ZrBr2 (P63/mmc), carriers: holes by a model fitted to full electron-phonon transport (PBEsol, on bands fitted to HSE06's, with spin-orbit coupling) -> maximum p-type power factor (direction-averaged, from a model fitted to full matrix elements) 130 μW/(cm K²)